Calculated properties

Q: What does PBEsol give for CdHgZn$_2$S$_4$ (space group I-4) (remark: doubtful)?
A: The static permittivity is 11.7.

Q: What does r2SCAN+rVV10 give for CaC18 (space group P-62m)?
A: The reflectance (450 nm) is 14 %, the reflectance (550 nm) is 21 %, the reflectance (633 nm) is 37 % and the reflectance (650 nm) is 38 %.

Task: estimate the r2SCAN+U+rVV10 result for Np$_2$VCl$_8$ (space group C2/m).
Answer: exfoliation energy 12.2 meV/Å², exfoliation energy 51 meV/atom and exfoliation energy from a better stacking 13.7 meV/Å²

Q: What does r2SCAN+rVV10 give for Ag3TcBr2Cl6 (space group C2/m)?
A: The energy of formation is -0.74 eV/atom.

Q: What does LDA give for B$_5$AlN$_4$As$_2$ (space group P3m1) (remark: doubtful: it includes the strain energy of another functional's geometry)?
A: The energy of formation is -0.41 eV/atom.

Task: estimate the r2SCAN + SOC result for NaAcPdO$_3$ (space group Immm).
Answer: valence spin splitting 0.00 meV, valence spin splitting coefficient α 0.00 eV Å, conduction spin splitting 0.00 meV and conduction spin splitting coefficient α 0.00 eV Å

Task: estimate the r2SCAN result for ordered NbW$_{0.5}$Mo$_{0.5}$ (space group P4/mmm).
Answer: elastic constant (C11) 396 GPa, elastic constant (C12) 156 GPa, elastic constant (C13) 156 GPa, elastic constant (C33) 395 GPa, elastic constant (C44) 59.7 GPa and elastic constant (C66) 61.6 GPa

Task: estimate the r2SCAN result for MoRhSi (space group Pnma).
Answer: mean Bader basin volume (Mo) 14.4 Å³, mean Bader basin volume (Rh) 16.4 Å³ and mean Bader basin volume (Si) 11.1 Å³

Q: What does HSE06 give for Tl$_2$AgCu$_2$F$_7$ (space group I4/mmm)?
A: The computed band gap is 2.66 eV.

Task: estimate the r2SCAN + SOC result for LaY2MgCo (space group P4/mmm).
Answer: magnetic anisotropy constant -0.018 MJ/m³ and magnetic anisotropy energy -0.016 meV per magnetic atom

Q: What does r2SCAN+rVV10 give for La$_2$GaBi$_4$ (space group P-4m2)?
A: The interband ε2 (3 eV) is 18 and the interband ε2 (5 eV) is 7.5.

Task: estimate the PBE0 result for Ga$_5$AlP$_4$Sb$_2$ (space group Pmm2).
Answer: computed smallest direct gap 1.683 eV

Q: What does HSE06 give for Mg on Si's site next to interstitial Na in alpha-quartz SiO2 (space group P3221)?
A: The binding energy (positive if they attract) (Mg_Si(-1) + Na_i(+1) → Mg_Si–Na_i(0)) is 1.59 eV and the binding energy (positive if they attract) (Mg_Si(-2) + Na_i(+1) → Mg_Si–Na_i(-1)) is 2.41 eV.

Task: estimate the r2SCAN+U result for LiTi8O16 (space group P1).
Answer: computed least direct gap 0.57 eV

Q: What does r2SCAN give for Na$_2$MoO$_2$F$_4$ (space group P2$_1$/c)?
A: The strongest infrared line is 946 cm-1, the strongest infrared line's intensity is 471 km/mol, the total infrared intensity is 2540 km/mol and the highest polar longitudinal frequency is 1024 cm-1.

Q: What does SevenNet-0+D3(BJ) (machine-learned potential) give for α-N (space group Pa-3) (pressurized to 1.5 GPa) (remark: doubtful: the result may have an error that comes from the set-up or the analysis)?
A: The lowest optical phonon at the zone centre (negative if imaginary) is -39.53 cm⁻¹.